HfFe<sub>2</sub>P<sub>2</sub> in P2<sub>1</sub>/m
functional: DFT-r2SCAN
E_above_hull: 119 meV atom⁻¹
cohesion energy: 5.16 eV/atom
electronic density of states at the Fermi level N(E<sub>F</sub>): 0.41 per eV per atom
bare electronic specific heat coefficient γ: 4.80 mJ/(mol K²)
mass density: 9.25 g/cm^3
E<sub>form</sub> (SOC): -0.665 eV/atom

NiPdCuSn in I-4m2
functional: DFT-r2SCAN
E_above_hull: 53 meV atom⁻¹
cohesion energy: 4.19 eV/atom
electronic density of states at the Fermi level N(E<sub>F</sub>): 0.42 per eV per atom
bare electronic specific heat coefficient γ: 3.92 mJ/(mol K²)
mass density: 10.17 g/cm^3
E<sub>form</sub> (SOC): -0.210 eV/atom

LaMg<sub>2</sub>Pd<sub>4</sub>Zn in R-3m
functional: DFT-r2SCAN
E_above_hull: 92 meV atom⁻¹
cohesion energy: 3.81 eV/atom
electronic density of states at the Fermi level N(E<sub>F</sub>): 0.53 per eV per atom
bare electronic specific heat coefficient γ: 10.00 mJ/(mol K²)
mass density: 7.68 g/cm^3

La<sub>2</sub>IrPd<sub>3</sub>Sb<sub>4</sub> in P-4m2
functional: DFT-r2SCAN
E_above_hull: 67 meV atom⁻¹
cohesion energy: 4.61 eV/atom
electronic density of states at the Fermi level N(E<sub>F</sub>): 0.44 per eV per atom
bare electronic specific heat coefficient γ: 10.4 mJ/(mol K²)
mass density: 9.32 g/cm^3
E<sub>form</sub> (SOC): -0.857 eV/atom

Li<sub>3</sub>NpGe<sub>2</sub>Se<sub>6</sub> in C2/m
functional: DFT-r2SCAN
E_above_hull: 91 meV atom⁻¹
cohesion energy: 3.67 eV/atom
electronic density of states at the Fermi level N(E<sub>F</sub>): 0.30 per eV per atom
bare electronic specific heat coefficient γ: 8.5 mJ/(mol K²)
mass density: 5.57 g/cm^3
E<sub>form</sub> (SOC): -0.996 eV/atom

CrPd<sub>5</sub>Cu<sub>4</sub> in P4/mmm
functional: DFT-r2SCAN
E_above_hull: 1 meV atom⁻¹
cohesion energy: 4.09 eV/atom
electronic density of states at the Fermi level N(E<sub>F</sub>): 0.41 per eV per atom
bare electronic specific heat coefficient γ: 9.7 mJ/(mol K²)
mass density: 10.29 g/cm^3

La<sub>2</sub>Ni<sub>2</sub>Ag in Cmmm
functional: DFT-r2SCAN
E_above_hull: 0.0 meV atom⁻¹
cohesion energy: 4.30 eV/atom
electronic density of states at the Fermi level N(E<sub>F</sub>): 0.80 per eV per atom
bare electronic specific heat coefficient γ: 9.40 mJ/(mol K²)
mass density: 7.61 g/cm^3

Nd2Cu2Cd in Cmmm
functional: DFT-r2SCAN
E_above_hull: 0.0 meV atom⁻¹
electronic density of states at the Fermi level N(E<sub>F</sub>): 0.79 per eV per atom
bare electronic specific heat coefficient γ: 9.30 mJ/(mol K²)
mass density: 7.64 g/cm^3

Ag<sub>5</sub>Al in P2/m
functional: DFT-r2SCAN
E_above_hull: 34 meV atom⁻¹
cohesion energy: 3.01 eV/atom
electronic density of states at the Fermi level N(E<sub>F</sub>): 0.26 per eV per atom
bare electronic specific heat coefficient γ: 3.72 mJ/(mol K²)
mass density: 9.27 g/cm^3

CsPbSn in P4/nmm
functional: DFT-r2SCAN
E_above_hull: 26 meV atom⁻¹
cohesion energy: 2.56 eV/atom
electronic density of states at the Fermi level N(E<sub>F</sub>): 0.21 per eV per atom
bare electronic specific heat coefficient γ: 1.50 mJ/(mol K²)
mass density: 6.00 g/cm^3
E<sub>form</sub> (SOC): -0.302 eV/atom

TiPt<sub>2</sub>Ga<sub>2</sub> in Pmmn
functional: DFT-r2SCAN
E_above_hull: 39 meV atom⁻¹
cohesion energy: 5.13 eV/atom
electronic density of states at the Fermi level N(E<sub>F</sub>): 0.47 per eV per atom
bare electronic specific heat coefficient γ: 5.60 mJ/(mol K²)
mass density: 11.48 g/cm^3
E<sub>form</sub> (SOC): -0.776 eV/atom

Sc<sub>4</sub>C<sub>2</sub>BiP in P-6m2
functional: DFT-r2SCAN
E_above_hull: 50 meV atom⁻¹
cohesion energy: 5.54 eV/atom
electronic density of states at the Fermi level N(E<sub>F</sub>): 0.16 per eV per atom
bare electronic specific heat coefficient γ: 2.96 mJ/(mol K²)
mass density: 5.29 g/cm^3
E<sub>form</sub> (SOC): -0.908 eV/atom